First-principles data

Formula; Space group; Theory; Cohesive energy per atom with spin-orbit coupling (SOC) [eV per atom]
HfF₄·3H₂O; P2₁/c; r2SCAN+rVV10; 4.49
RbNaPtP₂; Cmcm; r2SCAN meta-GGA; 3.38